crystal, symmetry, system, theory, result
(100) monoclinic CsO6UV surface, P21/c, "Cs-terminated, with O beneath", r2SCAN meta-GGA, outer atoms move out from slab middle (Cs) -0.42 Å
(100) cubic N12OP6Zn4 surface, I-43m, "terminated by half a layer of P, with 2 Zn beneath", r2SCAN meta-GGA, outer atoms move out from slab middle (P) 0.18 Å
Sr10Al4Si6O, Immm, "(100) surface, ending in Sr10Al4Si6O over Sr10Al4Si6O", r2SCAN meta-GGA, outer atoms move out from slab middle (Si) -0.29 Å; outer atoms move out from slab middle (O) 0.02 Å; outer atoms move out from slab middle (Al) 0.19 Å
(01-1) triclinic Hf7O16Ti surface, P-1, "terminated by 2 O, with 2 O and HfTiO2 beneath", r2SCAN meta-GGA, outer atoms move out from slab middle (O) 0.01 Å